Simulation summary

Within a dielectric-dependent hybrid with spin–orbit coupling, β-AlIn0.5Ga0.5O3/β-Al1.25Ga0.75O3 on β-Al0.25Ga1.75O3(−201) (remark: this method failed a lab check: barrier for holes) is found to have a barrier height for holes going from β-AlIn0.5Ga0.5O3 to β-Al1.25Ga0.75O3 of 0.557 eV.
Within HSE06, Rb2ZnI4 (P21/m) is found to have a calculated bandgap of 4.06 eV.
Within r²SCAN+rVV10, ML GaS contacted by Ni (110) is found to have an unrelaxed interfacial cleavage energy of 1.282 J m⁻², an equilibrium interlayer distance deq of 1.977 angstrom, a work function Φ of the contact of 4.370 eV and a vacuum-level shift ΔE_vac upon sheet adsorption of -0.044 eV.
Within r²SCAN with spin–orbit coupling, Cr5Pt3 (Cmmm) is found to have a μ₀M_spin of 0.34 T.
AsAuBa2 (Fm-3m) was studied in PBEsol, where its softest optical mode frequency at q = 0 (negative if unstable) equals 55.71 cm-1, its direction-averaged lattice contribution to the thermal conductivity at 300 K equals 0.834 W/m-K and its mean κ_lat of the monoisotopic crystal at T = 300 K equals 0.835 W/m-K.
Within r²SCAN, S6SnZr2 (C2/m) is found to have a harmonic average of the effective mass of holes over crystal directions of 0.942 m_e.
the MgSi23 (110) surface (Pm-3n) was studied in r²SCAN, where its surface energy γ equals 1.16 J m⁻².
MnPPd4Pt (P4/mmm) was studied in r²SCAN, where its PDOS(EF) of manganese 3d orbitals per eV per atom of Mn equals 0.17, its PDOS(EF) of palladium 4d orbitals per eV per atom of Pd equals 0.16, its PDOS(EF) of platinum 5d orbitals per eV per atom of Pt equals 0.18 and its PDOS(EF) of phosphorus 3p orbitals per eV per atom of P equals 0.29.
Within r²SCAN, Cu at the Mn position in In2MnS2Se2 (Cm) (sublattice concentration 1/4) is found to have a DOS within ~0.4 eV of EF of 0.176 states/eV per atom, a DOS spin polarization near EF of 42.48 %, a net spin magnetic moment per cell of 4.116 μ_B and a highest spin magnetic moment among all atomic sites of 4.175 μ_B.
AuGa3Hf4 (Pmm2) was studied in r²SCAN, where its number of electrons in occupied 5d states per Hf atom equals 3.0, its centre of gravity of the occupied Hf 5d states with respect to the Fermi energy equals -2.01 eV, its number of electrons in occupied 5d states per Au atom equals 9.4, its centre of gravity of the occupied Au 5d states with respect to the Fermi energy equals -5.78 eV, its number of electrons in occupied 4s states per Ga atom equals 1.1 and its centre of gravity of the occupied Ga 4s states with respect to the Fermi energy equals -6.96 eV.
A Li interstitial defect in AcCl3 (actinium(III) chloride) (P6_3/m) was studied in r²SCAN+rVV10 with HSE06 band edges (remark: further charges may be stable), where its ZPL for capture of a valence-band hole (initial charge state 0) equals 5.82 eV, its reorganization energy for hole capture by the q = 0 defect equals 1.02 eV, its average vibrational quantum for hole capture by a center of charge 0 equals 19 meV, its lower bound on the HR factor for hole capture at charge 0 equals 53.8, its classical NMP hole-capture barrier (initial charge state 0) equals 5.64 eV and its emission peak energy for radiative hole capture in charge state 0 equals 4.80 eV.
Within r²SCAN+U, GaLi2NiO4 (P2/m) is found to have an energy above the convex hull of 35 meV/atom and a density of 4.98 g/cm3.
Within r²SCAN, BaIn9Ir2 (P6/mmm) is found to have a density of states at the Fermi energy including spin-orbit interaction of 0.16 per eV per atom.
Within r²SCAN, La3AlSn (C2/m) is found to have a main component Vzz of the EFG tensor at Al of -0.90 ×10²¹ V/m², an aluminum electric field gradient (EFG) asymmetry parameter of 0.83, an abs(CQ) for Al of 3.21 MHz, a highest ν_NQR(Al) of 0.872 MHz, a main component Vzz of the EFG tensor at Sn of -3.03 ×10²¹ V/m² and a tin electric field gradient (EFG) asymmetry parameter of 0.63.
Within HSE06, corrected for spin-orbit coupling, hexagonal perovskite Ba5O15Ta4 is found to have a formation energy per atom of -3.12 eV atom⁻¹.
Within r²SCAN+rVV10, Th3P4-type La3Se4 is found to have an unscreened free-electron (Drude) plasma energy of 2.07 eV, a lowest volume plasmon energy Ep of 10.30 eV, an absorptance averaged over the solar spectrum in the opaque limit of 73 %, a visible light transmittance of a 10 nm film of 74 % and an absorptive part ε2 of the interband dielectric function averaged from 800 to 2500 nm of 5.0.
ordered W0.5Mo0.5TeSe (P-6m2) was studied in r²SCAN+rVV10, where its number of electrons in occupied 5p states per Te atom equals 4.0, its Te 5p-band center vs. VBM (occupied states) equals -3.09 eV, its number of electrons in occupied 4p states per Se atom equals 4.3 and its Se 4p-band center vs. VBM (occupied states) equals -3.87 eV.
Bi2Se3 (dibismuth triselenide) (C2/m) was studied in r²SCAN+D4, where its density equals 7.21 g/cm3 and its E_compound − E_competing phases equals 31 meV/atom. In the lab, Bi2Se3 (R-3m) shows a density of 7.51 g/cm³ (298 K).
AlMoO7V (Pnma) was studied in r²SCAN, where its elastic shear modulus equals 40.7 GPa, its Young's modulus E equals 106 GPa, its Poisson's ratio ν equals 0.30, its density equals 3.38 g/cm3, its hydrostatic bulk modulus equals 84.4 GPa and its elastic anisotropy (universal index) equals 0.93.
Within r²SCAN, Al4FeGe2Lu2 (I4/mmm) is found to have a main component Vzz of the EFG tensor at Al of 3.92 ×10²¹ V/m², an aluminum electric field gradient (EFG) asymmetry parameter of 0.98, an abs(CQ) for Al of 13.9 MHz, a highest ν_NQR(Al) of 3.69 MHz, a main component Vzz of the EFG tensor at Ge of 2.39 ×10²¹ V/m² and a germanium electric field gradient (EFG) asymmetry parameter of 0.02.
Ag5Au5Sn2 (C2/m) was studied in r²SCAN, where its ε2^inter(3 eV) equals 6.3 and its ε2^inter(5 eV) equals 4.3.
Within r²SCAN, La2O7Pd2 (Fd-3m) is found to have an elastic shear modulus of 77.7 GPa, a Young's modulus E of 203 GPa, a Poisson's ratio ν of 0.31, a density of 6.90 g/cm3, a hydrostatic bulk modulus of 178 GPa and an elastic anisotropy (universal index) of 0.20.
Cd(H2PO2)2 (cadmium phosphinate) (C2/c) was studied in r²SCAN and r²SCAN+rVV10, where its optical dielectric constant equals 2.75, its phonon contribution to the static permittivity equals 2.93, its refractive index equals 1.66, its optical birefringence equals 0.046, its normal-incidence reflectivity from ε∞ equals 0.061 and its electronic dipole polarizability equals 11.3 Å³ per formula unit.
Within r²SCAN, from the Fermi surface, TaP (P-6m2) is found to have an average plasma frequency of 2.16 eV.